Simulation summary

## Na2Zn(SeO4)2·2H2O (P-1)
DD-r2SCANH with spin-orbit coupling results
calculated energy gap: 7.83 eV

## B₄Ni₄Tm (P4₂/n)
DFT (PBE) results
remark: 4f moments left out
magnetization M: 0.00 μB/atom

## ordered Sc$_{0.5}$Al$_{0.5}$YN$_{2}$ (P-42m)
GW (G0W0 from PBE) results
calculated E$_{g}$^dir: 1.701 eV

## ZnCdSe2 (P-4m2)
PET-OMAD-S (machine-learned potential) results
Voigt–Reuss–Hill shear modulus: 21.23 GPa
isotropic Young's modulus in the Voigt–Reuss–Hill (VRH) scheme: 56.52 GPa
highest phonon frequency at q = 0 for the cell used in the calculation: 201.3 cm^-1
ΔE$_{mix}$ vs. F-43m ZnSe and F-43m CdSe: 12.01 meV per atom
ν$_{VRH}$: 0.331
polycrystalline longitudinal elastic wave velocity v$_{l}$: 3.895 km s⁻¹

## LaIrGa (I41md)
r2SCAN meta-GGA results
atomic volume: 22.5 A^3/atom

## AlRuTi$_{2}$ (P4/mmm), fixed Ti$_{2}$RuCu cell
r2SCAN meta-GGA results
basal-plane resistivity due to electron-phonon scattering at room temperature: 34.92 μΩ cm
300 K lattice-scattering resistivity along c: 64.88 μΩ cm
electron-phonon coupling strength λ: 0.534
mean free path of electrons at room temperature: 3.187 nm

## CuAuCl4 (C2/c)
r2SCAN+D4 results
E$_{form}$: -0.55 eV/atom

## CuFeCsAs$_{2}$ (P4/nmm)
r2SCAN meta-GGA results
max. atomic moment: 2.92 μB
saturation magnetisation μ_0M_s: 0.00 T
abs((N_↑ − N_↓)/(N_↑ + N_↓)) at E$_{F}$: 0.0 %
FM stabilisation energy against the most favourable competing order: -376 meV per magnetic atom

## PdV$_{4}$Nb$_{3}$ (Im-3m)
r2SCAN+rVV10 results
planar-surface α$_{s}$: 33 %
plasmonic quality factor −ε$_{1}$/ε$_{2}$ at 633 nm: 0.39
optical reflectivity at a wavelength of 633 nm: 65 %
luminous transmittance in daylight (10 nm film): 19 %
polarization contrast in reflectance at 633 nm: 2 points
mean imaginary relative permittivity ε″ due to interband transitions in the 800–2500 nm range: 70.2

## YLuTe$_{6}$ (Amm2)
r2SCAN+rVV10 results
atomic volume: 29.5 A^3/atom

## WHfTaC$_{3}$ (I4mm)
DFT (PBEsol) results
lowest ω$_{opt}$(Γ) (< 0 if imaginary): 110.7 cm^-1

## MoTaSe$_{4}$ (Cm)
PBE+D3(BJ) results
a-axis length: 12.54 Å
b-axis lattice constant: 3.358 Å
c-axis lattice parameter: 5.825 Å
D$_{calc}$: 8.123 g cm⁻³
mean nearest-neighbour distance: 2.550 Å
lattice angle β of the conventional cell: 98.76 °

## ordered GeTe$_{0.5}$Se$_{0.5}$ (R3m)
r2SCAN+D4 results
atomic volume: 26.4 A^3/atom

## ordered Ga$_{0.5}$Al$_{0.5}$N (P3m1), P3m1 configuration, 33% heteroatomic pairs
DFT (PBEsol) results
atomic volume: 10.9 A^3/atom

## PbCs$_{2}$Se$_{2}$ (Ibam)
r2SCAN meta-GGA results
E$_{form}$: -1.07 eV/atom

## Sn$_{2}$BiSe$_{3}$Br (Cm)
HSE06 hybrid DFT results
calculated minimum direct energy gap: 1.02 eV

## Bi$_{3}$Pt$_{2}$Sb (P2$_{1}$)
revTPSS results
N(E) within ~0.4 eV of E$_{F}$: 0.326 states/eV per atom

## SnSc$_{3}$N (Pm-3m)
r2SCAN meta-GGA results
D$_{calc}$: 5.06 g cm⁻³
atomization energy per atom: 5.32 eV/atom
density of states at the Fermi level: 0.57 per eV per atom

## IrRh (Fd-3m)
r2SCAN meta-GGA results
inverse absorption coefficient α⁻¹ at 30.4 nm from time-dependent density functional theory: 13.6 nm
inverse absorption coefficient α⁻¹ at 58.4 nm from time-dependent density functional theory: 3.7 nm
reflectance at a wavelength of 30.4 nm from time-dependent density functional theory: 2.67 %
reflectance at a wavelength of 58.4 nm from time-dependent density functional theory: 26.7 %

## HfBaF$_{6}$ (P2$_{1}$2$_{1}$2)
HSE06 hybrid DFT results
calculated energy gap: 6.96 eV

## NbVC (I-4m2)
DFT (PBEsol) results
calculated energy gap: 0.00 eV

## ordered GeS$_{1.5}$Se$_{0.5}$, freestanding sheet
r2SCAN meta-GGA results
remark: doubtful
electron affinity (EA): 5.62 eV

## Cs6Rb3GdTe6 (P1)
DFT (PBE) results
max. atomic moment: 6.96 μB
saturation magnetisation μ_0M_s: 0.08 T
FM stabilisation energy against the most favourable competing order: 0.0 meV per magnetic atom

## monoclinic NaOH (P21/m), +0.75% biaxial strain in the (010) plane
DFT (PBEsol) results
remark: doubtful
harmonic mean of the directional hole effective masses: 1.294 mₑ

## ordered Hf$_{2}$Ta$_{0.5}$Nb$_{1.5}$O$_{9}$ (P1), treated as non-magnetic
r2SCAN+rVV10 results
D$_{calc}$: 9.16 g cm⁻³

## shandite Sn$_{2}$Ni$_{3}$S$_{2}$, under an applied pressure of 7.5 GPa
DFT (PBEsol) results
volume strain ε$_{V}$: -6.852 %

## BiBaCs (Pnma)
r2SCAN meta-GGA results
calculated energy gap: 1.19 eV

## Pd$_{2}$CaSi$_{2}$(1 0 1) (I4/mmm)
r2SCAN meta-GGA results
specific surface energy: 1.24 J m-2

## K$_{4}$OBr$_{2}$ (C2/m)
vdW-DF-cx results
magnetization M: 0.00 μB/atom

## ordered In$_{0.75}$Al$_{0.25}$P (P-4m2)
DFT (PBEsol) results
atomic volume: 24.0 A^3/atom

## Ti$_{2}$GeH (I4/mcm)
r2SCAN meta-GGA results
compression modulus: 149 GPa

## wurtzite ZnTe
PET-OMAD-S (machine-learned potential) results
Voigt–Reuss–Hill shear modulus: 23.25 GPa
isotropic Young's modulus in the Voigt–Reuss–Hill (VRH) scheme: 60.09 GPa
C$_{11}$: 81.65 GPa
C$_{12}$: 36.80 GPa
C$_{13}$: 25.94 GPa
C$_{33}$: 93.84 GPa
measured: ZnTe (F-43m): shear modulus = 23 GPa (polycrystal, 298 K), Young's modulus = 61.1 GPa